Calculated properties

At the r2SCAN+rVV10 level, a-Ta0.33Nb0.3Ti0.25Ga0.12O2.25 (remark: a learned potential made the glass; this method failed its lab check; its conductivities tend to be low) shows a thermal conductivity at 100 K from Allen-Feldman theory of 0.375 W/(m K), a thermal conductivity at 150 K from Allen-Feldman theory of 0.512 W/(m K), a thermal conductivity at 200 K from Allen-Feldman theory of 0.611 W/(m K), a thermal conductivity at 250 K from Allen-Feldman theory of 0.685 W/(m K), a thermal conductivity at 400 K from Allen-Feldman theory of 0.811 W/(m K) and a thermal conductivity at 500 K from Allen-Feldman theory of 0.853 W/(m K). At the r2SCAN+rVV10 level, a-Al0.87Mg0.13Ox (remark: a learned potential made the glass; this method failed its lab check; its conductivities tend to be low) shows a thermal conductivity at 100 K from Allen-Feldman theory of 0.580 W/(m K), a thermal conductivity at 150 K from Allen-Feldman theory of 0.924 W/(m K), a thermal conductivity at 200 K from Allen-Feldman theory of 1.19 W/(m K), a thermal conductivity at 250 K from Allen-Feldman theory of 1.38 W/(m K), a thermal conductivity at 400 K from Allen-Feldman theory of 1.70 W/(m K) and a thermal conductivity at 500 K from Allen-Feldman theory of 1.80 W/(m K). At the r2SCAN+rVV10 level, a-Zr0.48Al0.32Hf0.2O1.84 (remark: a learned potential made the glass; this method failed its lab check; its conductivities tend to be low) shows a thermal conductivity at 100 K from Allen-Feldman theory of 0.435 W/(m K), a thermal conductivity at 150 K from Allen-Feldman theory of 0.640 W/(m K), a thermal conductivity at 200 K from Allen-Feldman theory of 0.795 W/(m K), a thermal conductivity at 250 K from Allen-Feldman theory of 0.908 W/(m K), a thermal conductivity at 400 K from Allen-Feldman theory of 1.09 W/(m K) and a thermal conductivity at 500 K from Allen-Feldman theory of 1.15 W/(m K). According to r2SCAN+rVV10, amorphous Zn49Ge22Hf17Sn12 oxide (remark: a learned potential made the glass; this method failed its lab check; its conductivities tend to be low) has a thermal conductivity at 600 K from Allen-Feldman theory of 0.861 W/(m K). At the r2SCAN+rVV10 level, a-Hf0.51Sr0.34La0.15O1.58 (remark: a learned potential made the glass; this method failed its lab check; its conductivities tend to be low) shows a thermal conductivity at 600 K from Allen-Feldman theory of 0.762 W/(m K). At the r2SCAN+rVV10 level, a-Se0.55Sb0.4S0.05 (remark: a learned potential made the glass; this method failed its lab check; its conductivities tend to be low) shows a thermal conductivity at 100 K from Allen-Feldman theory of 0.165 W/(m K), a thermal conductivity at 150 K from Allen-Feldman theory of 0.177 W/(m K), a thermal conductivity at 200 K from Allen-Feldman theory of 0.183 W/(m K), a thermal conductivity at 250 K from Allen-Feldman theory of 0.185 W/(m K), a thermal conductivity at 400 K from Allen-Feldman theory of 0.188 W/(m K) and a thermal conductivity at 500 K from Allen-Feldman theory of 0.189 W/(m K). At the r2SCAN+rVV10 level, a-Y0.41Si0.22Lu0.21Hf0.16O1.69 (remark: a learned potential made the glass; this method failed its lab check; its conductivities tend to be low) shows a thermal conductivity at 100 K from Allen-Feldman theory of 0.374 W/(m K), a thermal conductivity at 150 K from Allen-Feldman theory of 0.502 W/(m K), a thermal conductivity at 200 K from Allen-Feldman theory of 0.591 W/(m K), a thermal conductivity at 250 K from Allen-Feldman theory of 0.654 W/(m K), a thermal conductivity at 400 K from Allen-Feldman theory of 0.751 W/(m K) and a thermal conductivity at 500 K from Allen-Feldman theory of 0.781 W/(m K). At the r2SCAN+rVV10 level, a-Se0.53Sb0.33Ge0.14 (remark: a learned potential made the glass; this method failed its lab check; its conductivities tend to be low) shows a thermal conductivity at 600 K from Allen-Feldman theory of 0.161 W/(m K). According to r2SCAN+rVV10, a-Se0.39S0.28Si0.18Te0.15 (remark: a learned potential made the glass; this method failed its lab check; its conductivities tend to be low) has a thermal conductivity at 600 K from Allen-Feldman theory of 0.138 W/(m K). At the r2SCAN+rVV10 level, a-Te0.42S0.39Ge0.19 (remark: a learned potential made the glass; the alloy has partly unmixed; this method failed its lab check; its conductivities tend to be low) shows a thermal conductivity at 100 K from Allen-Feldman theory of 0.129 W/(m K), a thermal conductivity at 150 K from Allen-Feldman theory of 0.138 W/(m K), a thermal conductivity at 200 K from Allen-Feldman theory of 0.142 W/(m K), a thermal conductivity at 250 K from Allen-Feldman theory of 0.145 W/(m K), a thermal conductivity at 400 K from Allen-Feldman theory of 0.148 W/(m K) and a thermal conductivity at 500 K from Allen-Feldman theory of 0.149 W/(m K). According to r2SCAN+rVV10, amorphous Hf55Zr26Ti19 oxide (remark: a learned potential made the glass; this method failed its lab check; its conductivities tend to be low) has a thermal conductivity at 100 K from Allen-Feldman theory of 0.419 W/(m K), a thermal conductivity at 150 K from Allen-Feldman theory of 0.596 W/(m K), a thermal conductivity at 200 K from Allen-Feldman theory of 0.732 W/(m K), a thermal conductivity at 250 K from Allen-Feldman theory of 0.831 W/(m K), a thermal conductivity at 400 K from Allen-Feldman theory of 0.992 W/(m K) and a thermal conductivity at 500 K from Allen-Feldman theory of 1.04 W/(m K). At the r2SCAN+rVV10 level, a-Si0.5Mg0.4Li0.1O1.45 (remark: a learned potential made the glass; this method failed its lab check; its conductivities tend to be low) shows a thermal conductivity at 600 K from Allen-Feldman theory of 1.24 W/(m K).